Formula; Space group; Theory; Result
Th3Mo2Os5; P4/mmm; r2SCAN meta-GGA; heat of formation 0.14 eV atom⁻¹
GeN2Sr; I-42d, #122; DFT (PBEsol); low-frequency dielectric constant 15.1